Calculated properties

compound	space group	functional	result
AcGeSbO6	P-31c	r²SCAN	4p orbital population per Ge atom (occupied states) 0.9; centre of gravity of the occupied Ge 4p states with respect to the top of the valence band -3.87 eV; 5s orbital population per Sb atom (occupied states) 0.7; centre of gravity of the occupied Sb 5s states with respect to the top of the valence band -7.31 eV; 5p orbital population per Sb atom (occupied states) 1.1; centre of gravity of the occupied Sb 5p states with respect to the top of the valence band -3.99 eV
AmSiF7	P21	r²SCAN	6d orbital population per Am atom (occupied states) 0.9; centre of gravity of the occupied Am 6d states with respect to the top of the valence band -5.69 eV; 5f orbital population per Am atom (occupied states) 6.1; centre of gravity of the occupied Am 5f states with respect to the top of the valence band -0.45 eV; 3p orbital population per Si atom (occupied states) 0.6; centre of gravity of the occupied Si 3p states with respect to the top of the valence band -7.53 eV